Computed values

r²SCAN predicts that AgZnInF6 (P-31c) (at 300 K) has a lattice thermal conductivity (a) of 1.5 W/(m K), a lattice thermal conductivity (b) of 1.5 W/(m K) and a lattice thermal conductivity (c) of 0.89 W/(m K).